Within DFT-r2SCAN, BaMg4AgZn2 (space group R-3m) is found to have an energy above the ground-state hull of 93 meV per atom, an energy of cohesion of 1.92 eV atom⁻¹, an electronic DOS g(EF) of 0.43 per eV per atom, a Sommerfeld parameter γ from the bare DOS at EF of 8.08 mJ/(mol K²) and a ρ of 4.05 g cm⁻³.

Within PBEsol+DMFT, Zr2Co2Ag (space group Immm) (-0.75% biaxial strain in the (001) plane) is found to have a Sommerfeld parameter γ of 12.880 mJ/(mol K²).